Q: What does r2SCAN+rVV10 give for Hg3BeTe4 (P-43m)?
A: The specific heat capacity at 300 K is 0.170 J/g·K.